Calculated properties

1. ThH2I2 (space group P-3m1, trigonal), temperature: 300, carriers: holes, doping: 19: strained cells' stresses (r²SCAN+D4) longitudinal modulus, as AMSET was given it 60 GPa